Simulation summary

- cubic RuBe<sub>3</sub> (space group Pm-3m): DFT (PBE) unit cell volume 38.16 Å³, number of atoms in the cell 4
- monoclinic RhCoRu<sub>2</sub>Ni<sub>2</sub> (space group Cm): SevenNet-0 (machine-learned potential) unit cell volume 300.3 Å³, number of atoms in the cell 24
- tetragonal Cu<sub>2</sub>AlInSe<sub>4</sub> (space group I-4): DFT (PBEsol) unit cell volume 362.2 Å³, number of atoms in the cell 16
- Cd6BeTe7 (space group R3m): DFT (PBEsol) cell volume (hexagonal axes) 1370 Å³, number of formula units Z 3
- trigonal HgSbSe<sub>2</sub> (space group P3m1): DFT (PBE) volume of the conventional unit cell 140.7 Å³, number of atoms in the cell 4, volume per atom 35.18 Å³
- ZrF2 (space group I4/mmm): DFT (r2SCAN) unit cell volume (Z = 2) 76.14 Å³
- orthorhombic Pb<sub>3</sub>SSe<sub>2</sub> (space group Immm): DFT (PBEsol) cell volume V (Z = 2) 328.6 Å³, volume per atom 27.38 Å³
- NaRuF6 (space group R-3): PET-OMat-S (machine-learned potential) (remark: doubtful: it relaxed to a cell whose proportions differ from the given one's by over 8%) unit cell volume (hexagonal axes, Z = 3) 406.2 Å³